Calculated properties

Crystal & Space group & Functional & Remark & Result \\
\hline
TaBeP & Pnma & DFT-r2SCAN & - & conventional cell volume 149.8 Å³; number of atoms in the cell 12 \\
PbGePAs & R3m & PBE+D3(BJ) & - & conventional cell volume (hexagonal axes) 345.1 Å³; number of atoms in the cell 12; volume per atom 28.76 Å³ \\
Ti₂Nb₂SeS & Imma & r2SCAN+D3(BJ)-ATM & - & conventional cell volume (24 atoms) 428.4 Å³ \\
RbRh₃S₅ & C2/m & DFT-r2SCAN & - & conventional cell volume 697.7 Å³; number of formula units Z 4; volume per atom 19.38 Å³ \\
Ba₄Mn₄VO₃(PO₄)(P₂O₇)₃ & P1 & r2SCAN+U & - & conventional cell volume (44 atoms) 591.4 Å³; volume per atom 13.44 Å³ \\
Y₄Rh₄Si₇ & Cmcm & DFT-r2SCAN & - & conventional cell volume (60 atoms) 1060 Å³ \\
Ga₅AlAs₆ & Cm & DFT-r2SCAN & - & conventional cell volume (24 atoms) 547.1 Å³ \\
anatase HfO2 & I41/amd & DFT (LDA) & - & conventional cell volume (Z = 4) 163.3 Å³; volume per atom 13.61 Å³ \\
IrIn₂ & I4/mcm & DFT-HSE06 & - & conventional cell volume 241.9 Å³; number of atoms in the cell 12; volume per atom 20.16 Å³ \\
Sr₃Zn & P4/mmm & r2SCAN+rVV10 & - & conventional cell volume (4 atoms) 164.9 Å³; volume per atom 41.22 Å³ \\
alpha-As₂Te₃ & - & DFT (LDA) & - & conventional cell volume 550.8 Å³; number of formula units Z 4; volume per atom 27.54 Å³ \\
Ba₂B₆O₉(OH)₄ & P2₁ & optB88-vdW & - & conventional cell volume 497.0 Å³; number of atoms in the cell 50; volume per atom 9.940 Å³ \\
CoRu5Sn6 & C2/m & BEEF-vdW & doubtful & conventional cell volume (24 atoms) 479.6 Å³ \\
RbNaMgZnAs₂ & Pmm2 & DFT-r2SCAN & - & conventional cell volume 154.6 Å³; number of atoms in the cell 6 \\
cubic Li3Bi & Fm-3m & optB88-vdW & - & conventional cell volume 301.6 Å³; number of formula units Z 4 \\
HfSiC₂ & P6₃mc & PET-OMAD-S+D3(BJ) (machine-learned potential) & - & conventional cell volume (8 atoms) 102.4 Å³ \\
PbHgCl₄ & C2/c & r2SCAN+rVV10 & - & conventional cell volume (24 atoms) 650.6 Å³ \\
HfZrO4 & I41/a & SevenNet-0 (machine-learned potential) & - & conventional cell volume 276.6 Å³; number of atoms in the cell 24 \\
Cd₂HgZnSeS₃ & Pmm2 & DFT-HSE06 & - & conventional cell volume 199.6 Å³; number of atoms in the cell 8 \\
Ba₂Cu₂CoO₂Se₂ & I4/mmm & DFT-HSE06 & - & conventional cell volume (Z = 2) 335.1 Å³; volume per atom 18.62 Å³ \\
KCdRhF6 & Imma & DFT-r2SCAN & - & conventional cell volume 608.4 Å³; number of formula units Z 4 \\
ZnHgSi₂O₆ & R3 & SevenNet-l3i5+D3(BJ) (machine-learned potential) & - & conventional cell volume (hexagonal axes) 275.1 Å³; number of atoms in the cell 30; volume per atom 9.169 Å³ \\
Cu₃SnS₄ & I4̄2m & DFT-HSE06 & - & conventional cell volume 311.7 Å³; number of atoms in the cell 16 \\
ZrAuIn & P6̄m2 & r2SCAN+SOC & - & conventional cell volume (3 atoms) 60.77 Å³ \\
Ti₅Al₂C₃ MAX phase & - & SevenNet-l3i5 (machine-learned potential) & - & conventional cell volume (hexagonal axes, Z = 3) 398.6 Å³; volume per atom 13.29 Å³ \\
Zn₂STe & P3m1 & Stillinger-Weber (force field) & - & conventional cell volume 97.13 Å³; number of atoms in the cell 4; volume per atom 24.28 Å³ \\
ScPdP & P2₁/m & DFT-r2SCAN & - & conventional cell volume 283.9 Å³; number of formula units Z 6 \\
Ni₄Hg₃Ge & Fmmm & PET-OMat-S (machine-learned potential) & - & conventional cell volume (32 atoms) 481.4 Å³; volume per atom 15.04 Å³ \\
TiNb₂CN₂ & P3̄m1 & DFT-PBE & - & conventional cell volume 63.50 Å³; number of atoms in the cell 6 \\
TiSnS₂Se₂ & Cm & HSE06+D3(BJ) & - & conventional cell volume 259.1 Å³; number of formula units Z 2 \\
Rh3PtAl4 & P4/mmm & DFT-PBEsol & - & conventional cell volume 107.5 Å³; number of atoms in the cell 8 \\
GaInP2 & P3m1 & PET-OMat-S (machine-learned potential) & - & conventional cell volume 94.59 Å³; number of formula units Z 1; volume per atom 23.65 Å³ \\